Computed values

Q: What does HSE06+SOC give for p-type conduction in ordered Bi₂Te₁.₅Se₁.₅ in R3m, no. 160?
A: The Seebeck coefficient α for a doping density of 1e+18/cm³ at 300 K is 288 μV/K, the Seebeck coefficient α for a doping density of 1e+19/cm³ at 300 K is 259 μV/K and the Seebeck coefficient α for a doping density of 1e+20/cm³ at 300 K is 104 μV/K.